Computed values

crystal & space group & case & functional & remark & result \\
\hline
magnesium tin nitride & Pna2₁, No. 33 & (100) facet & r2SCAN meta-GGA & - & E_surf 1.78 J/m^2 \\
SiH₂Cl₂ & Fdd2, No. 43 & - & r2SCAN+SOC & - & spin-splitting energy ΔE (VB) 0.00 meV; SOC-induced conduction-band spin splitting 0.00 meV \\
BaRhZnIn₂ & P4/mmm, No. 123 & - & r2SCAN meta-GGA & - & R(450 nm) 57 %; R(550 nm) 49 %; R(633 nm) 46 %; R(650 nm) 46 % \\
Ca₂Pd₃Bi & R3̄m, No. 166 & - & r2SCAN meta-GGA & - & abs(C_Q) for Pd 125 MHz; highest pure quadrupole resonance frequency of palladium 37.4 MHz; electric field gradient (EFG) V_zz at bismuth nuclei 20.5 ×10²¹ V/m²; quadrupole asymmetry parameter for bismuth 0.00; abs(C_Q) for Bi 209 MHz; highest pure quadrupole resonance frequency of bismuth 34.8 MHz \\
Au₂CuPbTe₄ & I4̄2m, No. 121 & - & HSE06 hybrid DFT & - & atomic volume 31.0 A^3/atom \\
NaAlGe & P4/nmm, No. 129 & - & r2SCAN meta-GGA & - & modulus of rigidity (G) 26.7 GPa; modulus of elasticity 66.2 GPa; Poisson ratio (ν) 0.24; ρ_calc 3.22 g/cm^3; inverse volume compressibility 41.0 GPa; elastic anisotropy (universal index) 0.39 \\
CuGaSiSe₄ & I4̄, No. 82 & - & r2SCAN meta-GGA & - & F_vib(50 K) 33 meV/atom; F_vib(100 K) 29 meV/atom; F_vib(200 K) 9 meV/atom; F_vib(298 K) -22 meV/atom; F_vib(600 K) -157 meV/atom; F_vib(1000 K) -396 meV/atom \\
AuRhF₆ & R3̄, No. 148 & at 300 kelvin & r2SCAN meta-GGA & - & frequency at 50% cumulative lattice thermal conductivity 49 cm-1; frequency at 90% cumulative lattice thermal conductivity 115 cm-1 \\
BeZnCd2S2Se2 & Pm & - & r2SCAN meta-GGA & - & calculated bandgap energy 2.06 eV \\
Ca₃GaAs₃ & Pnma, No. 62 & hole transport & r2SCAN+SOC & The undoped crystal's own electrons and holes change the coefficient by 10 μV/K or more up to 10¹⁹ per cm³ at 900 K, and the second set's often at heavier doping and lower temperature too. Those values hang on the gap, and on giving electrons and holes the same relaxation time. r2SCAN usually makes a gap too narrow. HSE06 gives these bands a gap of 0.95 eV & 300 K Seebeck coefficient when doped to 1e+18 carriers per cubic centimeter 381 μV/K; 300 K Seebeck coefficient when doped to 1e+19 carriers per cubic centimeter 198 μV/K; 300 K Seebeck coefficient when doped to 1e+20 carriers per cubic centimeter 85 μV/K; 300 K Seebeck coefficient when doped to 1e+21 carriers per cubic centimeter 13 μV/K \\
CoAgSn4 & P4/mmm & on the lattice of CoCuSn4 & HSE03 & without LO-TO splitting & highest-frequency Γ mode without LO–TO splitting 201 cm-1 \\
Fe₃Zn₄ & P6₃/m, No. 176 & - & r2SCAN+DMFT at 600 K with a fixed double counting & - & magnetic-ion share of the DMFT DOS at the gap edge where that share is smaller (0 if gapless or if a wide band sets the gap) 0.00 %; average long-lived magnetic moment of the Fe atoms from DMFT 1.58 Bohr magnetons \\
Mo(110) contact to 1L antimonene & - & - & r2SCAN+rVV10 & - & unrelaxed work of separation W_sep 1.79 J/m^2; equilibrium interlayer distance d_eq 2.52 Å; work function Φ of the contact 4.63 eV; E_vac(with sheet) − E_vac(without sheet) -0.288 eV \\
Ni₉Se₈ & Fm3̄m, No. 225 & - & r2SCAN meta-GGA & - & μ_0M 0.16 T; Fermi-level spin polarization 35 % \\
stannite copper iron tin sulfide & - & - & r2SCAN meta-GGA & - & dν/dP of the highest-wavenumber mode 6.4 cm-1/GPa; −d ln ω_max/d ln V 1.46; lowest mode gamma of vibrations at 50 cm-1 or higher -0.8; K 76 GPa \\
Fr₂RbF₃ & Immm, No. 71 & - & r2SCAN meta-GGA & - & nearest-neighbour Rb–F distance 2.85 Å; nearest-neighbour Fr–F distance 3.01 Å \\
TaN(101̄1) [P6̄m2]/BaO₂(001) interface & - & - & r2SCAN+rVV10 & - & shortest distance across the interface 2.02 Å; interface dipole 0.11 eV \\
K₄AuHCl₂ & P2/m, No. 10 & - & r2SCAN meta-GGA & - & ΔH_f -1.22 eV per atom \\
Ta₃C₂As & P6₃/mmc, No. 194 & - & r2SCAN+D3(BJ) & - & calculated bandgap energy 0.00 eV \\
HoAgPb & P6₃mc, No. 186 & (101̄0) facet, outermost layer half a plane of Ho, subsurface AgPb & r2SCAN meta-GGA & - & perpendicular relaxation of the outermost holmium atoms away from the slab's central plane -0.61 Å \\
BaGeP & P-6m2 & - & HSE03 & - & incompressibility 44 GPa \\
HfPdCuIn & F4̄3m, No. 216 & - & SevenNet-l3i5 (machine-learned potential) & - & ΔH_f -0.47 eV per atom \\
ZnO(0001) with an IrGa overlayer & - & - & r2SCAN meta-GGA & - & interface energy per unit area 1.17 J/m^2 \\
Sc₂ZrRe₅ & R3̄m, No. 166 & (101̄4) facet & r2SCAN meta-GGA & - & work function φ 3.57 eV \\